DFT results

Task: estimate the r2SCAN+rVV10 result for K2ZnBr4 [#4].
Answer: isochoric heat capacity (50 K) 96.6 J/(mol K), isochoric heat capacity (100 K) 142.1 J/(mol K), isochoric heat capacity (200 K) 164.5 J/(mol K), isochoric heat capacity (298 K) 170.1 J/(mol K), isochoric heat capacity (600 K) 173.6 J/(mol K) and isochoric heat capacity (1000 K) 174.3 J/(mol K)

Q: What does r2SCAN meta-GGA give for KLiZnO2 [#12]?
A: The isochoric heat capacity (50 K) is 18.5 J/(mol K), the isochoric heat capacity (100 K) is 47.0 J/(mol K), the isochoric heat capacity (200 K) is 83.5 J/(mol K), the isochoric heat capacity (298 K) is 101.5 J/(mol K), the isochoric heat capacity (600 K) is 118.0 J/(mol K) and the isochoric heat capacity (1000 K) is 122.0 J/(mol K).

Q: What does r2SCAN+rVV10 give for monoclinic GeAs?
A: The isochoric heat capacity (50 K) is 14.0 J/(mol K), the isochoric heat capacity (100 K) is 29.6 J/(mol K), the isochoric heat capacity (200 K) is 42.6 J/(mol K), the isochoric heat capacity (298 K) is 46.4 J/(mol K), the isochoric heat capacity (600 K) is 49.0 J/(mol K) and the isochoric heat capacity (1000 K) is 49.6 J/(mol K).

Q: What does r2SCAN+rVV10 give for GeSiS3 [#14]?
A: The isochoric heat capacity (50 K) is 29.0 J/(mol K), the isochoric heat capacity (100 K) is 59.5 J/(mol K), the isochoric heat capacity (200 K) is 92.5 J/(mol K), the isochoric heat capacity (298 K) is 107.0 J/(mol K), the isochoric heat capacity (600 K) is 119.5 J/(mol K) and the isochoric heat capacity (1000 K) is 123.0 J/(mol K).

Task: estimate the r2SCAN+rVV10 result for KOH·4H2O [#14].
Answer: isochoric heat capacity (50 K) 42 J/(mol K), isochoric heat capacity (100 K) 90 J/(mol K), isochoric heat capacity (200 K) 142 J/(mol K), isochoric heat capacity (298 K) 178 J/(mol K), isochoric heat capacity (600 K) 244 J/(mol K) and isochoric heat capacity (1000 K) 288 J/(mol K)

Q: What does r2SCAN meta-GGA give for Mg6MnSe8 [Fm-3m]?
A: The isochoric heat capacity (50 K) is 99 J/(mol K), the isochoric heat capacity (100 K) is 234 J/(mol K), the isochoric heat capacity (200 K) is 328 J/(mol K), the isochoric heat capacity (298 K) is 352 J/(mol K), the isochoric heat capacity (600 K) is 369 J/(mol K) and the isochoric heat capacity (1000 K) is 372 J/(mol K).

Task: estimate the r2SCAN meta-GGA result for Sr2Fe2OSe2F2 [#139].
Answer: isochoric heat capacity (50 K) 59.4 J/(mol K), isochoric heat capacity (100 K) 132.3 J/(mol K), isochoric heat capacity (200 K) 189.9 J/(mol K), isochoric heat capacity (298 K) 207.0 J/(mol K), isochoric heat capacity (600 K) 219.6 J/(mol K) and isochoric heat capacity (1000 K) 223.2 J/(mol K)

Q: What does r2SCAN meta-GGA give for Cu2MnGeS4 [#31]?
A: The isochoric heat capacity (50 K) is 51.2 J/(mol K), the isochoric heat capacity (100 K) is 105.6 J/(mol K), the isochoric heat capacity (200 K) is 161.6 J/(mol K), the isochoric heat capacity (298 K) is 180.0 J/(mol K), the isochoric heat capacity (600 K) is 194.4 J/(mol K) and the isochoric heat capacity (1000 K) is 197.6 J/(mol K).

Task: estimate the r2SCAN meta-GGA result for Ga3AlO6 [#2].
Answer: isochoric heat capacity (50 K) 16 J/(mol K), isochoric heat capacity (100 K) 58 J/(mol K), isochoric heat capacity (200 K) 131 J/(mol K), isochoric heat capacity (298 K) 176 J/(mol K), isochoric heat capacity (600 K) 226 J/(mol K) and isochoric heat capacity (1000 K) 240 J/(mol K)

Task: estimate the r2SCAN meta-GGA result for CaY2Ge4O12 [#67].
Answer: isochoric heat capacity (50 K) 51 J/(mol K), isochoric heat capacity (100 K) 148 J/(mol K), isochoric heat capacity (200 K) 279 J/(mol K), isochoric heat capacity (298 K) 350 J/(mol K), isochoric heat capacity (600 K) 433 J/(mol K) and isochoric heat capacity (1000 K) 458 J/(mol K)

Q: What does r2SCAN meta-GGA give for MgInAlF6 [#149]?
A: The isochoric heat capacity (50 K) is 44.1 J/(mol K), the isochoric heat capacity (100 K) is 86.4 J/(mol K), the isochoric heat capacity (200 K) is 149.4 J/(mol K), the isochoric heat capacity (298 K) is 181.8 J/(mol K), the isochoric heat capacity (600 K) is 211.5 J/(mol K) and the isochoric heat capacity (1000 K) is 219.6 J/(mol K).

Task: estimate the r2SCAN meta-GGA result for MgWO4 [#60].
Answer: isochoric heat capacity (50 K) 12.6 J/(mol K), isochoric heat capacity (100 K) 39.6 J/(mol K), isochoric heat capacity (200 K) 84.0 J/(mol K), isochoric heat capacity (298 K) 108.0 J/(mol K), isochoric heat capacity (600 K) 135.6 J/(mol K) and isochoric heat capacity (1000 K) 144.0 J/(mol K)
When MgWO4 (P2/c) is measured, the heat capacity is 109.89 J/(mol K) (298 K).